When Ni incorporated on the Mg sublattice (Ni_Mg) in MgV₂O₆ [C2/m] is calculated with the study of a defect (r2SCAN, along one configuration coordinate), the FWHM of the defect emission band at 300 K is 0.61 eV and the HR factor of the defect is 9.0.